{"formula": "ordered Ba0.5Ca0.5Zn2", "sg": "Immm, no. 71", "xc": "r²SCAN", "Ba 5d partial density of states at the Fermi level per eV per Ba atom": 1.12, "Ca 3d partial density of states at the Fermi level per eV per Ca atom": 0.66, "Zn 3d partial density of states at the Fermi level per eV per Zn atom": 0.006}
{"formula": "PtCu5Zn6", "sg": "Immm", "xc": "r²SCAN", "Pt 5d partial density of states at the Fermi level per eV per Pt atom": 0.22, "Cu 3d partial density of states at the Fermi level per eV per Cu atom": 0.076, "Zn 3d partial density of states at the Fermi level per eV per Zn atom": 0.007}